DFT-PBEsol run on SbAuPdSn [P3m1, no. 156] finished: mean atomic volume = 21.3 Å3/atom